Calculated properties

Compound, Symmetry, System, Method, Surface energy γ [J/m2]
tetragonal Pd5Cu2In2(110) slab, P42/mnm, -, r2SCAN, 1.46
monoclinic AlTaO4(010) slab, C2/m, -, r2SCAN, 1.14
BiIn3Te2, I4/mmm, (211) surface, r2SCAN, 0.35
orthorhombic Co4Ni(001) slab, Immm, slab thickness = 12.2 Å, PBEsol, 2.97